[DFT-r2SCAN] Al5Ni2Nd (space group Immm, no. 71) (remark: 4f moments left out): net magnetic moment = 0.00 μB per formula unit
[r2SCANh] CTGS (TaGa3Ca3Si2O14): total spin moment per formula unit = 0.00 μB
[DFT-PBE] Ba4PrBiSe4 (space group I4/mmm) (remark: 4f moments left out): net magnetic moment = 0.00 μB/formula unit
[r2SCAN+U] AlCoCuO4 (space group P4_1, no. 76): net magnetic moment = 0.00 μB per formula unit
[DFT (LDA)] SiTe2 (space group P-3m1): net magnetisation per formula unit = 0.00 μ_B
[TPSS] MnTiF6 (space group Fm-3m) (remark: other calculations of this phase find no net moment): net magnetisation per formula unit = 5.00 μ_B
[DFT-r2SCAN] SnAuAc (space group P6_3mc, no. 186): magnetic moment per formula unit = 0.00 μB
[r2SCAN+rVV10] HfGaScSe4 (space group P2_1/m, no. 11): magnetic moment = 0.00 μB per formula unit
[DFT-r2SCAN] PtSiSb2 (space group P2_1/c, no. 14): total spin moment = 0.00 μB/formula unit
[DFT-PBE] CaMoN2 (space group I-42d): total magnetic moment = 0.00 μB/formula unit
[DFT-r2SCAN] VZr16Pb15O48 (space group P1, no. 1): net magnetic moment = 1.00 μB per formula unit
[DFT-PBE] TlErSeTe (space group R3m, no. 160) (remark: another spin order may be lower): total spin moment = 2.76 μB/formula unit